DFT results

Calculations on cubic ZnS (110) covered by cubic TiW (110) [bcc (110)] with r²SCAN+rVV10 (remark: this method failed a lab check: work of separation) yield a work of separation of 2.52 J m-2.
Calculations on BaCaMg (#129) with DFT-HSE06 yield a ΔE_f of -0.03 eV atom⁻¹.
With derived from diffusion Monte Carlo on cohesion (with LDA's fixed nodes) and from the RPA on formation and cohesion (on r²SCAN's orbitals), we obtain for anti-Ruddlesden-Popper Sr4P2O (I4/mmm) an amount by which the random phase approximation underestimates the cohesive energy of 0.11 eV atom⁻¹.
With DFT-r2SCAN, we obtain for the (110) surface of Ti3TaN (Pm-3m) (ending in 2 Ti over TiTaN and, on the other side, ending in TiTaN over 2 Ti) an average surface energy of 2.86 J m-2 and a mean direction-averaged surface stress (tensile positive) of 1.5 N/m.